Calculated properties

r2SCAN meta-GGA run on Cd2LiNaI6 (Cm) finished: unit cell volume (20 atoms) = 770.5 Å³, volume per atom = 38.53 Å³
rVV10 run on Sc3LuC2F4 (Cm) finished: unit cell volume (20 atoms) = 274.4 Å³, volume per atom = 13.72 Å³
DFT (PBEsol) run on Ni2Ru3Co3 (Pmm2) finished: unit cell volume = 90.94 Å³, number of formula units Z = 1, volume per atom = 11.37 Å³
PET-OMAD-S+D3(BJ) (machine-learned potential) run on CuAu-ordered GaAlAs2 finished: unit cell volume = 88.60 Å³, number of formula units Z = 1
DFT-LDA run on SnZr2S6 (C2/m) finished: unit cell volume = 389.8 Å³, number of formula units Z = 2
r2SCAN+U run on VInZnO4 (C2/m) finished: unit cell volume = 327.3 Å³, number of atoms in the cell = 28
r2SCAN meta-GGA run on CoSn3 (I41/acd) finished: unit cell volume (64 atoms) = 1347 Å³, volume per atom = 21.04 Å³
r2SCAN meta-GGA run on Mg6La3Sb7O28 (P-1) finished: unit cell volume = 545.6 Å³, number of atoms in the cell = 44
r2SCAN meta-GGA run on Zr7Cu4S16 (R3m) finished: unit cell volume (hexagonal axes) = 1708 Å³, number of atoms in the cell = 81, volume per atom = 21.09 Å³
HSE06 hybrid DFT run on TaNa2RbSe4 (I-42m) finished: unit cell volume = 519.5 Å³, number of atoms in the cell = 16, volume per atom = 32.47 Å³
r2SCAN meta-GGA run on Ti2CN (I41/amd) finished: unit cell volume = 156.6 Å³, number of atoms in the cell = 16, volume per atom = 9.790 Å³
r2SCAN meta-GGA run on In2Fe3S2 (R-3m) finished: unit cell volume (hexagonal axes, Z = 3) = 358.9 Å³
r2SCAN meta-GGA run on V2N (Pnnm) finished: unit cell volume = 61.86 Å³, number of atoms in the cell = 6
r2SCAN meta-GGA run on ZnAu2Ba8 (P1) finished: unit cell volume (22 atoms) = 1065 Å³, volume per atom = 48.42 Å³
rev-vdW-DF2 run on half-Heusler BiPtLa finished: unit cell volume (12 atoms) = 332.3 Å³
r2SCAN meta-GGA run on InRbS2 (R-3m) finished: unit cell volume (hexagonal axes, 12 atoms) = 305.0 Å³, volume per atom = 25.42 Å³